KPt3AlO8 [Cm] / r2SCAN / m$_{e}$* 4.40 mₑ
Na$_{3}$SF [Pnma] / r2SCAN / m$_{e}$* 0.35 mₑ
scheelite zirconium orthogermanate, -1.5% biaxial strain in the (001) plane / GLLB-SC / m$_{e}$* 0.89 mₑ
Ba3MgO4 [Pmmm] / PBEsol (remark: doubtful) / m$_{e}$* 0.61 mₑ